First-principles data

crystal & symmetry & method & remark & net moment per formula unit [μB] \\
\hline
Nb$_{3}$VO$_{8}$ & Pmmm, no. 47 & rSCAN & another spin order may be lower & 3.26 \\
HfNbTi2O8 & Cmmm & HSE03 & another spin order may be lower & 1.00 \\
Sn$_{7}$WO$_{16}$ & R$\bar{3}$, no. 148 & r2SCANh & the magnetic order is undecided & 1.9 \\
ZnIn$_{2}$P$_{2}$O$_{7}$ & P$\bar{4}$2$_{1}$m, no. 113 & DFT (r2SCAN) & - & 0.00 \\
NaSr$_{2}$Ru$_{2}$Si$_{2}$ & I4/mmm, no. 139 & DFT (r2SCAN) & - & 0.00 \\
fct PtFe & - & AM05 & - & 3.24 \\
La$_{4}$CoIn & C2/m, no. 12 & r2SCAN+rVV10 & - & 0.00 \\
Cu$_{2}$AlTe$_{3}$ & Cmc2$_{1}$, no. 36 & DFT (PBEsol) & - & 0.00 \\
KSr5Ti4NbVN12 & P4mm & DFT (r2SCAN) & - & 0.00 \\
Zr$_{3}$GeO$_{8}$ & I$\bar{4}$2m, no. 121 & DFT (r2SCAN) & - & 0.00 \\
BaCuSb & P6$_{3}$/mmc, no. 194 & DFT (r2SCAN) & - & 0.00 \\
TlLuF$_{4}$ & P3$_{1}$21, no. 152 & hybrid DFT (HSE06) & - & 0.00 \\
MnCr$_{2}$SnO$_{6}$ & R3, no. 146 & DFT (r2SCAN) & - & 1.0 \\
SrPdSb & P$\bar{6}$m2, no. 187 & r2SCAN+rVV10 & - & 0.00 \\
Ag4Fe2Sn2Se7S & Pm & OFR2 & - & 0.00 \\
Ba$_{2}$OSe & P4/nmm, no. 129 & r2SCAN+rVV10 & - & 0.00 \\
UMg16Al12 & I-43m & DFT (r2SCAN) & the magnetic order is undecided & 2.86 \\
K$_{2}$SnO$_{2}$F$_{2}$ & I4/mmm, no. 139 & r2SCAN+rVV10 & - & 0.00 \\
Sc2RhO5 & Cc & hybrid DFT (HSE06) & the magnetic order is undecided & 1.00 \\
Tl$_{3}$Cu$_{2}$MgF$_{9}$ & P4/mmm, no. 123 & DFT (r2SCAN) & - & 2.00 \\
LiSn$_{4}$Se$_{5}$ & I4/m, no. 87 & DFT (r2SCAN) & - & 0.00 \\
Sc12TiAl3 & P4/mmm & DFT (r2SCAN) & - & 2.98 \\
CrPd$_{6}$Ga & P4/mmm, no. 123 & DFT (r2SCAN) & - & 0.00 \\
NaSrAu2 & Fm-3m & DFT (PBEsol) & - & 0.00 \\